When cubic FeCo(110) deposited on tetragonal ZnSnAs2(110) is calculated with r2SCAN+rVV10 with HSE06 band edges (remark: this method failed a lab check: a barrier's change between two metals on one substrate), the φ_Bn is -0.07 eV and the φ_Bp is 0.71 eV.
We ran r2SCAN+rVV10 with HSE06 band edges on cubic TiW(100) [bcc (100)] deposited on tetragonal SnO2(100) (remark: this method failed a lab check: a barrier's change between two metals on one substrate) and found that its φ_Bn is -0.72 eV and its φ_Bp is 3.57 eV.
When orthorhombic V3B4(001) deposited on trigonal MgBe2N2(0001) is calculated with r2SCAN+rVV10 with HSE06 band edges (remark: this method failed a lab check: a barrier's change between two metals on one substrate), the φ_Bn is 3.13 eV and the φ_Bp is 2.29 eV.
We ran r2SCAN with hybrid band edges on a film of amorphous Ta0.9Pr0.1O2.4 on Si (remark: a learned potential made the glass; this method failed its lab check; 4f levels left out) and found that its conduction band discontinuity (Ta0.9Pr0.1O2.4 relative to Si) is 0.702 eV and its valence band discontinuity (hole barrier) is 3.762 eV.
When the Ag(001)/La-terminated La2SiO5(010) interface is calculated with r2SCAN+rVV10 with HSE06 band edges, the φ_Bn is 2.76 eV.
We ran r2SCAN+rVV10 with HSE06 band edges on monoclinic Ni3Sn4(001) deposited on tetragonal Cu2CdGeSe4(001) (remark: this method failed a lab check: a barrier's change between two metals on one substrate) and found that its φ_Bn is 0.00 eV and its φ_Bp is 0.83 eV.
When I41md TaP(001) on Fm-3m TbN(100) is calculated with r2SCAN+rVV10 with HSE06 band edges (remark: this method failed a lab check: a barrier's change between two metals on one substrate; 4f levels left out), the φ_Bn is 0.0409 eV and the φ_Bp is 0.688 eV.
We ran r2SCAN with HSE06 band edges on the TiSi–Si(100) interface, with Li segregated at the interface (remark: this method failed its lab check) and found that its φ_Bn is 0.34 eV and its φ_Bp is 0.78 eV.
We ran r2SCAN+rVV10 with HSE06 band edges on trigonal Ti2O(10-10) deposited on orthorhombic Ta3N5(110) (remark: this method failed a lab check: a barrier's change between two metals on one substrate) and found that its φ_Bn is 0.39 eV and its φ_Bp is 1.84 eV.
We ran r2SCAN+rVV10 with HSE06 band edges on the Ni(001)/MgGa2O4(001) interface and found that its φ_Bn is 1.55 eV.
We ran r2SCAN with HSE06 band edges on the BaGe6–ZnO(000-1) interface (remark: this method failed its lab check) and found that its φ_Bn is 0.02 eV and its φ_Bp is 2.48 eV.
We ran r2SCAN+rVV10 with HSE06 band edges on Ca(111) on Al2O3(100) (β-gallia structure) and found that its φ_Bn is 1.22 eV.
When P-6m2 WC(10-10) on I-42d AgGaS2(101) is calculated with r2SCAN+rVV10 with HSE06 band edges (remark: this method failed a lab check: a barrier's change between two metals on one substrate), the φ_Bn is 0.64 eV and the φ_Bp is 1.63 eV.
We ran r2SCAN+rVV10 with HSE06 band edges on I41/amd WB(001) on R-3m NiBr2(0001) (remark: this method failed a lab check: a barrier's change between two metals on one substrate) and found that its φ_Bn is 1.07 eV and its φ_Bp is 2.22 eV.
We ran r2SCAN+rVV10 with HSE06 band edges on the Ga(010)/Sc2O3(110) interface and found that its φ_Bn is 2.15 eV.
When cubic PtAl(100) deposited on CaFe2O4-type SrY2O4(001) is calculated with r2SCAN+rVV10 with HSE06 band edges (remark: this method failed a lab check: a barrier's change between two metals on one substrate), the φ_Bn is 1.82 eV and the φ_Bp is 3.48 eV.